Calculated properties

crystal & symmetry & functional & result \\
\hline
Ag$_3$InSn$_2$ & Cmcm, No. 63 & r2SCAN meta-GGA & density of states at the Fermi level with spin-orbit coupling 0.26 per eV per atom \\
CAs2O5 & P1 & r2SCAN+rVV10 & E$_{exfol}$ 41.8 meV/Å^2; exfoliation energy per atom 149 meV per atom; exfoliation energy of the unrelaxed monolayer 57.8 meV/Å^2; vacuum level shift ΔE$_{vac}$ across the layer 3.61 eV \\
Cu$_2$Mg$_3$RhY$_3$ & P-62m, No. 189 & r2SCAN meta-GGA & Rh-site V$_{zz}$ 1.99 ×10²¹ V/m²; asymmetry parameter of the electric field gradient at Rh 0.00; Cu-site V$_{zz}$ 1.07 ×10²¹ V/m²; asymmetry parameter of the electric field gradient at Cu 0.00; magnitude of e²qQ/h at the Cu site 5.70 MHz; maximum copper nuclear quadrupole resonance (NQR) frequency 2.85 MHz \\
Ba6N2Te3 & R-3c & r2SCAN+rVV10 & formation energy per atom -1.52 eV per atom \\